Simulation summary

crystal; symmetry; case; functional; result
Ag₂WS₄ (silver tungsten sulfide); #111; temp. 300 K; r2SCAN+rVV10; "frequency below which phonons contribute 50% of κL in 100 nm grains 31 cm^-1; frequency below which phonons contribute 90% of κL in 100 nm grains 94 cm^-1"
CdBeSe₂ (cadmium beryllium selenide); #122; temp. 300 K; r2SCAN; "frequency below which phonons contribute 50% of κL in 100 nm grains 49 cm^-1; frequency below which phonons contribute 90% of κL in 100 nm grains 165 cm^-1"
LaZnAl11O19; P63mc; at 600 K; r2SCAN; "frequency below which phonons contribute 50% of κL in 100 nm grains 142 cm^-1; frequency below which phonons contribute 90% of κL in 100 nm grains 370 cm^-1"
GaLi₃SiO₅; #33; temp. 300 K; r2SCAN; "frequency below which phonons contribute 50% of κL in 100 nm grains 94 cm^-1; frequency below which phonons contribute 90% of κL in 100 nm grains 218 cm^-1"
ZnWO₄ (zinc tungsten oxide); #15; temp. 600 K; r2SCAN+rVV10; "frequency below which phonons contribute 50% of κL in 100 nm grains 65 cm^-1; frequency below which phonons contribute 90% of κL in 100 nm grains 352 cm^-1"
Ba2MnAs2; Ibam; at 300 K; r2SCAN+rVV10; "frequency below which phonons contribute 50% of κL in 100 nm grains 44 cm^-1; frequency below which phonons contribute 90% of κL in 100 nm grains 97 cm^-1"
alpha-Na₂Si₂O₅; -; temp. 300 K; r2SCAN; frequency below which phonons contribute 90% of κL in 100 nm grains 503 cm^-1
SnZnCu₂Se₃S; #1; temp. 300 K; r2SCAN; "frequency below which phonons contribute 50% of κL in 100 nm grains 45 cm^-1; frequency below which phonons contribute 90% of κL in 100 nm grains 84 cm^-1"
inverse spinel Fe₂NiO₄; #74; temp. 300 K; r2SCAN+U; "frequency below which phonons contribute 50% of κL in 100 nm grains 112 cm^-1; frequency below which phonons contribute 90% of κL in 100 nm grains 272 cm^-1"
orthorhombic SnCa₂; -; temp. 300 K; r2SCAN; "frequency below which phonons contribute 50% of κL in 100 nm grains 50 cm^-1; frequency below which phonons contribute 90% of κL in 100 nm grains 123 cm^-1"
CaO₃ (calcium oxide); #41; temp. 300 K; r2SCAN; "frequency below which phonons contribute 50% of κL in 100 nm grains 88 cm^-1; frequency below which phonons contribute 90% of κL in 100 nm grains 250 cm^-1"
AuIrS2; R-3m; at 600 K; r2SCAN; "frequency below which phonons contribute 50% of κL in 100 nm grains 91 cm^-1; frequency below which phonons contribute 90% of κL in 100 nm grains 157 cm^-1"
ZnAl₁₀O₁₆ (zinc aluminum oxide); #160; temp. 600 K; r2SCAN; "frequency below which phonons contribute 50% of κL in 100 nm grains 132 cm^-1; frequency below which phonons contribute 90% of κL in 100 nm grains 297 cm^-1"
La₂Pd₂O₅ (lanthanum palladium oxide); #84; temp. 600 K; r2SCAN; "frequency below which phonons contribute 50% of κL in 100 nm grains 70 cm^-1; frequency below which phonons contribute 90% of κL in 100 nm grains 203 cm^-1"
pyrochlore Mn₂Tl₂O₇; -; temp. 600 K; r2SCAN+U; "frequency below which phonons contribute 50% of κL in 100 nm grains 92 cm^-1; frequency below which phonons contribute 90% of κL in 100 nm grains 475 cm^-1"
enargite-type Cu₃SbS₄; -; temp. 300 K; r2SCAN; "frequency below which phonons contribute 50% of κL in 100 nm grains 50 cm^-1; frequency below which phonons contribute 90% of κL in 100 nm grains 102 cm^-1"
Al8C3N4; R-3m; at 600 K; r2SCAN; "frequency below which phonons contribute 50% of κL in 100 nm grains 219 cm^-1; frequency below which phonons contribute 90% of κL in 100 nm grains 397 cm^-1"
GeSiS₃; #14; temp. 300 K; r2SCAN+rVV10; "frequency below which phonons contribute 50% of κL in 100 nm grains 41 cm^-1; frequency below which phonons contribute 90% of κL in 100 nm grains 264 cm^-1"
Cu₂NiO₄ (copper nickel oxide); #15; temp. 600 K; r2SCAN+U; "frequency below which phonons contribute 50% of κL in 100 nm grains 83 cm^-1; frequency below which phonons contribute 90% of κL in 100 nm grains 325 cm^-1"
Co₅B₁₆ (cobalt boride); #51; temp. 300 K; r2SCAN; "frequency below which phonons contribute 50% of κL in 100 nm grains 142 cm^-1; frequency below which phonons contribute 90% of κL in 100 nm grains 417 cm^-1"
Zn₄MnSe₅ (zinc manganese selenide); #160; temp. 300 K; r2SCAN; "frequency below which phonons contribute 50% of κL in 100 nm grains 62 cm^-1; frequency below which phonons contribute 90% of κL in 100 nm grains 123 cm^-1"
MgVF₄ (magnesium vanadium fluoride); #65; temp. 300 K; r2SCAN+U; "frequency below which phonons contribute 50% of κL in 100 nm grains 140 cm^-1; frequency below which phonons contribute 90% of κL in 100 nm grains 284 cm^-1"
SrCa₂Sb₂ (strontium calcium antimonide); #164; temp. 300 K; r2SCAN+rVV10; "frequency below which phonons contribute 50% of κL in 100 nm grains 57 cm^-1; frequency below which phonons contribute 90% of κL in 100 nm grains 89 cm^-1"
TmPtSb (thulium platinum antimonide); #216; temp. 300 K; r2SCAN; "frequency below which phonons contribute 50% of κL in 100 nm grains 72 cm^-1; frequency below which phonons contribute 90% of κL in 100 nm grains 132 cm^-1"
SrP3; C2/m; at 300 K; r2SCAN; "frequency below which phonons contribute 50% of κL in 100 nm grains 60 cm^-1; frequency below which phonons contribute 90% of κL in 100 nm grains 128 cm^-1"
Mg₂Ba₂As₂O; #194; temp. 600 K; r2SCAN+rVV10; "frequency below which phonons contribute 50% of κL in 100 nm grains 61 cm^-1; frequency below which phonons contribute 90% of κL in 100 nm grains 132 cm^-1"
Ca₃Al₃N₅ (calcium aluminum nitride); #2; temp. 600 K; r2SCAN; "frequency below which phonons contribute 50% of κL in 100 nm grains 88 cm^-1; frequency below which phonons contribute 90% of κL in 100 nm grains 451 cm^-1"
Ba3ZnTiWO9; P63mc; at 300 K; r2SCAN; "frequency below which phonons contribute 50% of κL in 100 nm grains 60 cm^-1; frequency below which phonons contribute 90% of κL in 100 nm grains 245 cm^-1"
CaO₂ (calcium oxide); #15; temp. 300 K; r2SCAN; "frequency below which phonons contribute 50% of κL in 100 nm grains 150 cm^-1; frequency below which phonons contribute 90% of κL in 100 nm grains 272 cm^-1"
marcasite-type NiSe₂; #58; temp. 300 K; r2SCAN; "frequency below which phonons contribute 50% of κL in 100 nm grains 94 cm^-1; frequency below which phonons contribute 90% of κL in 100 nm grains 149 cm^-1"
SrGaH₅ (strontium gallium hydride); #62; temp. 300 K; r2SCAN; frequency below which phonons contribute 50% of κL in 100 nm grains 61 cm^-1
SrCa₂WO₆ (strontium calcium tungsten oxide); #146; temp. 300 K; r2SCAN; "frequency below which phonons contribute 50% of κL in 100 nm grains 63 cm^-1; frequency below which phonons contribute 90% of κL in 100 nm grains 158 cm^-1"